Computed values

With r²SCAN, we obtain for Ba4Zr3TiO12 in I4mm a spontaneous polarization of 9.3 μC/cm2, a switching energy barrier ΔE (upper limit) of 0.1 meV per atom, an upper bound to the double-well depth of the polar distortion of 0.1 meV per atom and an excess energy of the non-polar reference phase over the polar crystal of 0.1 meV per atom.